DFT results

compound & space group & case & method & result \\
\hline
InAlAs2 & P3m1 & - & rSCAN & calculated E$_{g}$^dir 1.052 eV \\
CsSrBi & P4/nmm, #129 & P = 2 GPa & HSE06 & calculated E$_{g}$^dir 1.631 eV; median photon energy hν for optical transitions 3.981 eV \\